Calculated properties

According to DFT (r2SCAN), SrCaO2 [P4/mmm] has an ε_s of 24.6.